{"formula": "intermetallic La2Rh5Cu5", "sg": "Pmmm", "xc": "r2SCAN", "shear modulus [GPa]": 59.9, "Young's modulus [GPa]": 159, "Poisson ratio": 0.33, "density [g/cm³]": 9.45, "hydrostatic bulk modulus [GPa]": 151, "universal anisotropy index": 0.17}
{"formula": "yttrium aluminum germanide (Y3Al4Ge2)", "sg": "P-62m", "xc": "r2SCAN", "shear modulus [GPa]": 49.7, "Young's modulus [GPa]": 124, "Poisson ratio": 0.25, "density [g/cm³]": 4.73, "hydrostatic bulk modulus [GPa]": 83.8, "universal anisotropy index": 0.31}
{"formula": "BiSF", "sg": "P63mc", "xc": "r2SCAN", "shear modulus [GPa]": 17.3, "Young's modulus [GPa]": 46.5, "Poisson ratio": 0.34, "density [g/cm³]": 6.61, "hydrostatic bulk modulus [GPa]": 42.4, "universal anisotropy index": 2.1}
{"formula": "scandium carbide (Sc4C3)", "sg": "I-43d", "xc": "r2SCAN", "shear modulus [GPa]": 70, "Young's modulus [GPa]": 176}
{"formula": "strontium indium oxide (Sr3In2O6)", "sg": "I4/mmm", "xc": "r2SCAN", "shear modulus [GPa]": 37.9, "Young's modulus [GPa]": 102, "Poisson ratio": 0.34, "density [g/cm³]": 5.65, "hydrostatic bulk modulus [GPa]": 106, "universal anisotropy index": 1.7}
{"formula": "PbCrO4B", "sg": "Pnma", "xc": "r2SCAN+U", "shear modulus [GPa]": 49, "Young's modulus [GPa]": 124}
{"formula": "SrTiPd2", "sg": "P4/mmm", "xc": "r2SCAN", "shear modulus [GPa]": 31.7, "Young's modulus [GPa]": 84.7, "Poisson ratio": 0.33, "density [g/cm³]": 7.22, "hydrostatic bulk modulus [GPa]": 85.3, "universal anisotropy index": 0.19}
{"formula": "iron cobalt germanide (Fe5Co6Ge)", "sg": "Immm", "xc": "r2SCAN", "shear modulus [GPa]": 113, "Young's modulus [GPa]": 285}
{"formula": "intermetallic La8CoCu2", "sg": "C2/m", "xc": "r2SCAN", "shear modulus [GPa]": 12.9, "Young's modulus [GPa]": 34.3, "Poisson ratio": 0.33, "density [g/cm³]": 6.66, "hydrostatic bulk modulus [GPa]": 33.3, "universal anisotropy index": 1.4}
{"formula": "Sc2GeO5", "sg": "C2/c", "xc": "r2SCAN", "shear modulus [GPa]": 67.4, "Young's modulus [GPa]": 176, "Poisson ratio": 0.31, "density [g/cm³]": 3.97, "hydrostatic bulk modulus [GPa]": 153, "universal anisotropy index": 0.41}
{"formula": "tantalum copper germanide (Ta5CuGe2)", "sg": "I4/mcm", "xc": "r2SCAN", "shear modulus [GPa]": 109, "Young's modulus [GPa]": 278}
{"formula": "AlNa2K3Ge2S8", "sg": "C2", "xc": "r2SCAN", "shear modulus [GPa]": 8, "Young's modulus [GPa]": 20}
{"formula": "dysprosium nickel phosphide (DyNiP)", "sg": "P63/mmc", "xc": "r2SCAN", "shear modulus [GPa]": 68.5, "Young's modulus [GPa]": 176, "Poisson ratio": 0.28, "density [g/cm³]": 8.36, "hydrostatic bulk modulus [GPa]": 131, "universal anisotropy index": 0.23}
{"formula": "barium gold bismuth oxide (Ba5AuBi2O)", "sg": "P4/mmm", "xc": "r2SCAN+rVV10", "shear modulus [GPa]": 17.2, "Young's modulus [GPa]": 44.3, "Poisson ratio": 0.29, "density [g/cm³]": 6.47, "hydrostatic bulk modulus [GPa]": 34.5, "universal anisotropy index": 0.71}
{"formula": "Ti2V3W2", "sg": "R-3m", "xc": "r2SCAN", "shear modulus [GPa]": 72.1, "Young's modulus [GPa]": 190, "Poisson ratio": 0.32, "density [g/cm³]": 9.61, "hydrostatic bulk modulus [GPa]": 175, "universal anisotropy index": 0.01}
{"formula": "bismuth manganese sulfide (Bi2MnS4)", "sg": "Fd-3m", "xc": "r2SCAN+rVV10", "shear modulus [GPa]": 20.0, "Young's modulus [GPa]": 54.2, "Poisson ratio": 0.36, "density [g/cm³]": 5.64, "hydrostatic bulk modulus [GPa]": 64.0, "universal anisotropy index": 0.15}
{"formula": "cesium cerium cadmium selenide (CsCeCdSe3)", "sg": "Cmcm", "xc": "r2SCAN+rVV10", "shear modulus [GPa]": 15.3, "Young's modulus [GPa]": 37.9, "Poisson ratio": 0.24, "density [g/cm³]": 5.24, "hydrostatic bulk modulus [GPa]": 23.0, "universal anisotropy index": 1.4, "experiment": "density = 5.233 g/cm³ (orthorhombic, 153 K, calculated from X-ray cell)"}
{"formula": "SnSbP2", "sg": "R-3m", "xc": "r2SCAN", "shear modulus [GPa]": 42.2, "Young's modulus [GPa]": 108, "Poisson ratio": 0.28, "density [g/cm³]": 5.77, "hydrostatic bulk modulus [GPa]": 79.9, "universal anisotropy index": 0.80}
{"formula": "ordered Mg0.5Cd0.5SnP2", "sg": "I-4", "xc": "r2SCAN+rVV10", "shear modulus [GPa]": 29.9, "Young's modulus [GPa]": 77.8, "Poisson ratio": 0.30, "density [g/cm³]": 4.14, "hydrostatic bulk modulus [GPa]": 65.9, "universal anisotropy index": 0.77}
{"formula": "GaZn2PN4", "sg": "I-4", "xc": "r2SCAN", "shear modulus [GPa]": 110, "Young's modulus [GPa]": 279}
{"formula": "barium zinc silicide (Ba3Zn4Si4)", "sg": "Immm", "xc": "r2SCAN", "shear modulus [GPa]": 37.3, "Young's modulus [GPa]": 91.2, "Poisson ratio": 0.22, "density [g/cm³]": 4.97, "hydrostatic bulk modulus [GPa]": 53.5, "universal anisotropy index": 0.25}
{"formula": "potassium lithium gallium arsenide (K2LiGaAs2)", "sg": "Cmce", "xc": "r2SCAN", "shear modulus [GPa]": 19.7, "Young's modulus [GPa]": 47.9, "Poisson ratio": 0.22, "density [g/cm³]": 3.41, "hydrostatic bulk modulus [GPa]": 27.6, "universal anisotropy index": 0.66}
{"formula": "V3WMo8", "sg": "Immm", "xc": "r2SCAN", "shear modulus [GPa]": 111, "Young's modulus [GPa]": 292, "Poisson ratio": 0.31, "density [g/cm³]": 10.2, "hydrostatic bulk modulus [GPa]": 259, "universal anisotropy index": 0.37}
{"formula": "strontium zirconium oxide (Sr2Zr7O16)", "sg": "R-3", "xc": "r2SCAN", "shear modulus [GPa]": 92, "Young's modulus [GPa]": 237}